| Compound | Symmetry | Method | R(450 nm) [%] | R(550 nm) [%] | R(633 nm) [%] | R(650 nm) [%] |
|---|---|---|---|---|---|---|
| monoclinic NiRhZr2 | P21/m | DFT (r2SCAN) | 48 | 55 | 58 | 59 |
| Ti5MnFe4 | P4/mmm | DFT (r2SCAN) | 58 | 58 | 58 | 58 |
| tetragonal IrMgSc | I4mm | DFT (r2SCAN) | 44 | 45 | 48 | 50 |
| tetragonal Ga2IrSc5 | I4/mcm | DFT (r2SCAN) | 43 | 48 | 52 | 53 |
| Zr2PS2 | R-3m | r2SCAN+rVV10 | 31 | 23 | 39 | 42 |
| orthorhombic Ga5Pd5Sr2 | Pmmm | DFT (r2SCAN) | 49 | 56 | 64 | 65 |
| Zr2PtP | P21/m | DFT (r2SCAN) | 42 | 44 | 46 | 46 |
| Ca6Rh2Pt | Immm | DFT (r2SCAN) | 49 | 49 | 50 | 51 |
| LaAu4In3 | R-3m | DFT (r2SCAN) | 69 | 64 | 66 | 66 |
| tetragonal Ag3InLa2Zn4 | P-4m2 | DFT (r2SCAN) | 50 | 60 | 60 | 60 |
| hexagonal Ge4Zr5 | P63/mcm | DFT (r2SCAN) | 44 | 51 | 53 | 53 |
| tetragonal Ge2Ni9Ta | P4/mmm | DFT (r2SCAN) | 53 | 59 | 63 | 65 |
| tetragonal Mg3Rh4W | P4/mmm | DFT (r2SCAN) | 51 | 55 | 60 | 61 |
| tetragonal Au4NiZn2 | I4/mmm | DFT (r2SCAN) | 62 | 71 | 71 | 71 |
| YScPdCu | Amm2 | DFT (r2SCAN) | 42 | 52 | 59 | 59 |
| Sc2RhPdAl4 | Amm2 | DFT (r2SCAN) | 47 | 52 | 55 | 56 |
| YMg2Pd4In | R-3m | DFT (r2SCAN) | 42 | 57 | 66 | 67 |
| rhombohedral Al7Ni2Sc3 | R-3m | DFT (r2SCAN) | 54 | 53 | 55 | 54 |
| orthorhombic GaPtScSi | Amm2 | DFT (r2SCAN) | 52 | 53 | 55 | 55 |
| monoclinic Pd3Sb2Sn | P21/m | DFT (r2SCAN) | 56 | 60 | 64 | 65 |
| La2Ir3PdSn4 | P-4m2 | DFT (r2SCAN) | 41 | 45 | 48 | 49 |
| rhombohedral In2Zn17 | R-3m | DFT (r2SCAN) | 88 | 88 | 86 | 86 |
| orthorhombic Ga5Pt3Sr2 | Ibam | DFT (r2SCAN) | 46 | 54 | 60 | 60 |
| La5Sb4As | I4/mmm | r2SCAN+rVV10 | 37 | 36 | 34 | 35 |